First-principles data

Calculations on SrGe2O5 in Cmce with HSE06 yield a magnetic moment of 0.00 μB per formula unit. With r2SCAN, we obtain for CaMg8Pd4 in I4/mmm a net magnetic moment per f.u. of 0.00 μB. With r2SCAN+U, we obtain for Fe3F8 in C2/m a total spin moment of 6.00 μB/formula unit. Calculations on BaSrZnGe in F-43m with r2SCAN yield a magnetic moment per formula unit of 0.00 μB.